Q: What does r²SCAN, for the best-conducting or the mean polarisation give for Li4Pd3 (space group I4/mmm, tetragonal) (wavelength: 2480, thickness: 10)?
A: The lowest plasmon energy (best-conducting or mean polarization) is 7.23 eV.

Task: estimate the r²SCAN+rVV10, for the best-conducting or the mean polarisation result for Sr2LaY2Se4I2 (space group P3m1, trigonal).
Answer: lowest plasmon energy (best-conducting or mean polarization) 1.82 eV

Task: estimate the r²SCAN, for the best-conducting or the mean polarisation result for PrPtSb (space group P63mc) (remark: above a zero of ε1 at 0.35 eV that is too damped to count).
Answer: lowest plasmon energy (best-conducting or mean polarization) 13.65 eV

Q: What does r²SCAN, for the best-conducting or the mean polarisation give for YAlC (space group Cmcm, orthorhombic) (wavelength: 1550, thickness: 10) (remark: above a zero of ε1 at 1.10 eV that is too damped to count)?
A: The lowest plasmon energy (best-conducting or mean polarization) is 16.66 eV.

Q: What does r²SCAN, for the best-conducting or the mean polarisation give for NaLa3O4 (space group Pm-3m)?
A: The lowest plasmon energy (best-conducting or mean polarization) is 2.35 eV.